Computed values

* NaCeVO5 [C2/c]: r²SCAN + SOC valence spin splitting 0.00 meV, valence spin splitting coefficient α 0.00 eV Å, conduction spin splitting 0.00 meV, conduction spin splitting coefficient α 0.00 eV Å
* BaBi(SeO3)2Cl [Cmc21]: r²SCAN + SOC valence spin splitting 5 meV, conduction spin splitting 15 meV, conduction spin splitting coefficient α 0.11 eV Å
* AgGaCl4 [I-4]: r²SCAN + SOC valence spin splitting 36 meV, valence spin splitting coefficient α 0.19 eV Å, conduction spin splitting 0.00 meV
* Sr3Y2O6 [I4/mmm]: r²SCAN + SOC valence spin splitting 0.00 meV, valence spin splitting coefficient α 0.00 eV Å, conduction spin splitting 0.00 meV, conduction spin splitting coefficient α 0.00 eV Å
* AgTeF5 [Pnma]: r²SCAN + SOC valence spin splitting 0.00 meV, valence spin splitting coefficient α 0.00 eV Å, conduction spin splitting 0.00 meV, conduction spin splitting coefficient α 0.00 eV Å
* SrGa2Sb2O7 [R32]: r²SCAN + SOC valence spin splitting 0.00 meV, conduction spin splitting 5 meV
* C15H10BrFO3S [P-1]: r²SCAN + SOC valence spin splitting 0.00 meV, valence spin splitting coefficient α 0.00 eV Å, conduction spin splitting 0.00 meV, conduction spin splitting coefficient α 0.00 eV Å
* Ca2NF [R-3m]: r²SCAN + SOC valence spin splitting 0.00 meV, valence spin splitting coefficient α 0.00 eV Å, conduction spin splitting 0.00 meV, conduction spin splitting coefficient α 0.00 eV Å
* ordered TlI0.25Br0.75 [Cmmm]: r²SCAN + SOC valence spin splitting 0.00 meV, valence spin splitting coefficient α 0.00 eV Å, conduction spin splitting 0.00 meV, conduction spin splitting coefficient α 0.00 eV Å
* C16H16N2O4S [P21]: r²SCAN + SOC valence spin splitting 0.00 meV, conduction spin splitting 0.00 meV
* Cs2AuBrF8 [Immm]: r²SCAN + SOC valence spin splitting 0.00 meV, valence spin splitting coefficient α 0.00 eV Å, conduction spin splitting 0.00 meV, conduction spin splitting coefficient α 0.00 eV Å
* Li2InPaBr8 [P2/m]: r²SCAN + SOC valence spin splitting 0.00 meV, valence spin splitting coefficient α 0.00 eV Å, conduction spin splitting 0.00 meV, conduction spin splitting coefficient α 0.00 eV Å